Simulation summary

ScLa2Ga3 [P4/mmm] by r²SCAN => volume of the unit cell 143.6 Å³, number of formula units Z 1, volume per atom 23.93 Å³
InGaTe3 [R32] by PBEsol => unit-cell volume (hexagonal axes) 886.9 Å³, number of formula units Z 6
Mg2CrH8 [I-42m] by r²SCAN => unit cell volume (Z = 2) 165.0 Å³, volume per atom 7.500 Å³
Th2Zn [I4/mcm] by PET-OMat-S (machine-learned potential) => unit cell volume (Z = 4) 325.9 Å³
NaAu [R-3m] by PBEsol => unit-cell volume (hexagonal axes) 379.8 Å³, number of formula units Z 9
KHClI [Pm] by PBEsol => cell volume 143.7 Å³, number of atoms in the cell 4
MnSnO4 [Cmmm] by r²SCAN+U => cell volume V (12 atoms) 128.4 Å³, volume per atom 10.70 Å³
Ag2InGaTe4 [I-4] by r²SCAN => unit-cell volume 517.4 Å³, number of formula units Z 2, volume per atom 32.34 Å³
BaCaS2 [P63/mmc] by HSE06 => conventional cell volume 219.6 Å³, number of formula units Z 2
RhCo2Ru2Al5 [P4/mmm] by HSE06 => unit cell volume 123.8 Å³, number of formula units Z 1
Sr6N2BiSb [Fm-3m] by r²SCAN => unit-cell volume 1133 Å³, number of formula units Z 4
Ba3Co2O9 [R-3c] by r²SCAN => volume of the conventional unit cell (hexagonal axes, Z = 6) 1131 Å³
Li3CuCl2 [P4/nmm] by optB86b-vdW => volume of the unit cell 200.4 Å³, number of formula units Z 2
Zr5Al2C3 [R-3m] by PBEsol => unit-cell volume (hexagonal axes, Z = 3) 485.9 Å³
TiSn3S4Te2Se2 [C2/m] by r²SCAN => cell volume 634.0 Å³, number of formula units Z 2
cubic perovskite PbSnO3 [Pm-3m] by PBEsol => volume of the unit cell 67.69 Å³, number of formula units Z 1
In2GaAlN4 [Pm] by PET-OMAD-S (machine-learned potential) => cell volume 105.4 Å³, number of atoms in the cell 8
AlB2-type LuB2 by BEEF-vdW => cell volume V 33.66 Å³, number of atoms in the cell 3
TiSnPtS6 [P-31c] by r²SCAN+rVV10 => cell volume V 379.5 Å³, number of atoms in the cell 18
Fe3Ge4Sb3 [Im-3m] by r²SCAN => conventional cell volume (40 atoms) 663.6 Å³, volume per atom 16.59 Å³
Os2Si3 [P-4c2] by r²SCAN => unit cell volume 280.4 Å³, number of atoms in the cell 20
LuSc3Zn2In2 [I4mm] by HSE06 => volume of the conventional unit cell 339.1 Å³, number of atoms in the cell 16
V3Mo2Ru [Cmmm] by r²SCAN => cell volume V 335.1 Å³, number of atoms in the cell 24
chalcopyrite ZnSiP2 [I-42d] by r²SCAN => unit-cell volume (16 atoms) 302.7 Å³